formula & space group & case & theory & remark & result \\
\hline
Se$_2$S & P2$_1$ & at 2 GPa & r2SCAN+D3(BJ) & - & computed minimum direct band gap 1.506 eV \\
MgAs$_2$ & I4$_1$22 & - & phonons at Γ and the response to a field (r2SCAN) & - & static dielectric constant ε$_s$ (AMSET input) 12.9; effective PO phonon energy ħω_PO 24 meV \\
Zn$_5$PdRh$_2$Mg$_2$ & P4/mbm & - & r²SCAN & - & formation energy from the elements -0.40 eV per atom \\
LiNbO3-type ZnGeO$_3$ & - & holes & HSE06 with spin–orbit coupling & - & thermopower at 900 K for a doping level of 1e+18 cm⁻³ 842 μV K⁻¹; thermopower at 900 K for a doping level of 1e+19 cm⁻³ 643 μV K⁻¹; thermopower at 900 K for a doping level of 1e+20 cm⁻³ 445 μV K⁻¹; thermopower at 900 K for a doping level of 1e+21 cm⁻³ 248 μV K⁻¹ \\
CuAgRhY$_3$Mg$_3$ & P$\bar{6}$ & - & LAK & doubtful: it includes the strain energy of another functional's geometry & formation energy from the elements -0.37 eV per atom \\
GdCd$_4$O$_{10}$B$_3$ & Cm & - & r²SCAN & - & computed E$_g$ (nonpolar reference) 2.00 eV \\
SnTi$_3$O$_8$ & C2/m & - & B3LYP & - & computed minimum direct band gap 4.58 eV; computed band gap with SOC 4.54 eV; theoretical density 4.04 g/cm3; decomposition energy ΔE$_d$ (compound minus competing phases) 100 meV/atom \\
δ-Sb$_2$Te & - & - & r2SCAN+rVV10 & - & elastic constant C$_{11}$ 86.0 GPa; elastic constant C$_{12}$ 25.4 GPa; elastic constant C$_{13}$ 24.1 GPa; elastic constant C$_{33}$ 34.8 GPa; elastic constant C$_{44}$ 33.8 GPa; elastic constant C$_{14}$ -18.6 GPa \\
Cu$_6$TeSe$_2$ & C2/c & - & r2SCAN shifted to the HSE06 gap & - & computed optical absorption onset relative to E$_g$ 0.39 eV; lowest photon energy with direct absorption coefficient α$_{dir}$ ≥ 10 μm⁻¹ 1.44 eV; α at 589 nm (direct transitions only) 39 per μm; ideal solar cell efficiency η (thickness L = 0.5 μm, direct absorption) 13.2 % \\
W2Mo2Ge3Si5 & P4mm & - & GGA-PBEsol & - & elastic stiffness constant C$_{33}$ 466.1 GPa; elastic stiffness constant C$_{44}$ 188.9 GPa; Poisson's ratio (Voigt–Reuss–Hill average) 0.170; polycrystalline longitudinal sound velocity 6.991 km/s; polycrystalline transverse sound velocity 4.408 km/s; Debye characteristic temperature from elastic data 600.8 K \\
a-GeSeS (atomic ratio Ge:Se:S = 25:46:29) & - & - & r2SCAN with HSE06's shift & a learned potential made the glass & refractive index (1550 nm) 2.297 \\
C$_{10}$H$_8$Cl$_4$O$_6$Pb & C2/c & - & r2SCAN+rVV10 shifted to the HSE06 gap & - & lowest photon energy with direct absorption coefficient α$_{dir}$ ≥ 1 μm⁻¹ 4.71 eV; computed optical absorption onset relative to E$_g$ 0.04 eV; lowest photon energy with direct absorption coefficient α$_{dir}$ ≥ 10 μm⁻¹ 4.85 eV; α at 589 nm (direct transitions only) 0.00 per μm; ideal solar cell efficiency η (thickness L = 0.5 μm, direct absorption) 0.0 % \\